1. Fe2CoNi4W (P4/mmm), 1 + 1 superlattice: PET-OMat-S (machine-learned potential) Voigt–Reuss–Hill shear modulus 94.96 GPa, E_VRH 243.9 GPa, C11 248.6 GPa, C12 160.8 GPa, C13 145.6 GPa, C33 297.3 GPa
2. CsNa2Au3Sb2 (R-3m): WC Voigt–Reuss–Hill shear modulus 13.90 GPa, E_VRH 35.52 GPa, C11 45.24 GPa, C12 23.32 GPa, C13 19.31 GPa
3. In5AlSb4As2 (P3m1): PET-MAD-S 1.6 (machine-learned potential) Voigt–Reuss–Hill shear modulus 22.38 GPa, E_VRH 58.12 GPa, C11 78.26 GPa, C12 33.85 GPa, C13 27.81 GPa, C33 98.20 GPa
4. MgPt6Ga (P4/mmm): MACE-MPA-0 (machine-learned potential) Voigt–Reuss–Hill shear modulus 64.97 GPa, E_VRH 174.9 GPa, C11 238.8 GPa, C12 164.3 GPa, C13 162.8 GPa, C33 243.6 GPa
5. CaY4Se7 (Cm): PET-OMat-S (machine-learned potential) Voigt–Reuss–Hill shear modulus 26.22 GPa, E_VRH 68.29 GPa, ν (Hill average) 0.302, isotropic aggregate VP 4.322 km s⁻¹, polycrystalline transverse sound velocity 2.301 km s⁻¹, Debye temperature from elastic wave velocities 256.7 K
6. CsZnSbBr6 (P312): DFT-PBEsol Voigt–Reuss–Hill shear modulus 4.79 GPa, E_VRH 12.89 GPa, C11 24.52 GPa, C12 13.18 GPa, C13 9.92 GPa, C33 14.99 GPa
7. Hg2Zn4SSe5 (Cm): Stillinger-Weber (force field) Voigt–Reuss–Hill shear modulus 25.66 GPa, E_VRH 67.90 GPa, ν (Hill average) 0.323, isotropic aggregate VP 3.952 km s⁻¹, polycrystalline transverse sound velocity 2.021 km s⁻¹, Debye temperature from elastic wave velocities 233.7 K
8. Ni2ZrTiO6 (R3): rigid-ion Morse (force field) Voigt–Reuss–Hill shear modulus 73.84 GPa, E_VRH 192.6 GPa, max. Γ phonon freq. (computed cell) 800.0 cm^-1, NiTiO3–NiZrO3 mixing energy (R-3 endmembers as reference) 2.813 meV per atom, ν (Hill average) 0.304, isotropic aggregate VP 7.033 km s⁻¹
9. wurtzite CdSe (P63mc): DFT-HSE06 Voigt–Reuss–Hill shear modulus 16.11 GPa, E_VRH 43.70 GPa, C11 73.52 GPa, C12 42.57 GPa, C13 35.65 GPa, C33 82.19 GPa [observed: shear modulus = 15 GPa (polycrystal, 298 K), Young's modulus = 42 GPa, C11 = 70.46 GPa (hexagonal, single crystal, 298 K), C12 = 45.16 GPa (hexagonal, single crystal, 298 K), C13 = 39.3 GPa (single crystal, 298 K), C33 = 84.3 GPa (hexagonal, single crystal, 298 K)]
10. Li2Mg2AlGaO6 (C2): MACE-MPA-0 (machine-learned potential) Voigt–Reuss–Hill shear modulus 106.7 GPa, E_VRH 257.7 GPa, ν (Hill average) 0.208, isotropic aggregate VP 8.549 km s⁻¹, polycrystalline transverse sound velocity 5.191 km s⁻¹, Debye temperature from elastic wave velocities 823.4 K
11. BaAuIn (P-6m2): PET-MAD-S 1.6 (machine-learned potential) Voigt–Reuss–Hill shear modulus 14.95 GPa, E_VRH 40.01 GPa, C11 74.67 GPa, C12 49.56 GPa, C13 30.20 GPa, C33 39.03 GPa
12. Ba2ReNiO6 (Fm-3m): CHGNet 0.3.0 (machine-learned potential) Voigt–Reuss–Hill shear modulus 35.14 GPa, E_VRH 95.34 GPa, C11 141.1 GPa, C12 95.63 GPa, C44 47.08 GPa, ν (Hill average) 0.357